DFT results

| formula | symmetry | theory | result |
|---|---|---|---|
| orthorhombic Pt | Cmcm | LDA | lowest zone-centre optic mode frequency (negative when imaginary) -50.86 cm⁻¹ |
| tetragonal LiYS2 | I41/amd | GGA-PBEsol | lowest zone-centre optic mode frequency (negative when imaginary) 105.6 cm⁻¹; one-third of the trace of the high-frequency dielectric tensor 6.316; long-wavelength refractive index n_∞ averaged over polarisation directions 2.513; linear birefringence (e-ray index minus o-ray index) -0.057 |
| tetragonal LaAuAlSi2 | I4mm | PET-OMat-S (machine-learned potential) | lowest zone-centre optic mode frequency (negative when imaginary) 77.05 cm⁻¹ |
| rhombohedral In6AlP6Sb | R3m | GGA-PBEsol | lowest zone-centre optic mode frequency (negative when imaginary) 24.20 cm⁻¹ |
| hexagonal TiPdS2 | P-6m2 | PET-OMat-S (machine-learned potential) | lowest zone-centre optic mode frequency (negative when imaginary) 102.1 cm⁻¹ |
| cubic ZrPt3B | Pm-3m | GAM | lowest zone-centre optic mode frequency (negative when imaginary) -42.69 cm⁻¹ |
| hexagonal Ti4AlN2S | P-6m2 | HSE12s | lowest zone-centre optic mode frequency (negative when imaginary) 132.8 cm⁻¹ |
| orthorhombic YScPdCu | Amm2 | GGA-PBEsol | lowest zone-centre optic mode frequency (negative when imaginary) 101.9 cm⁻¹; λ 0.318; mean free path l_e of conduction electrons at 300 K 5.947 nm |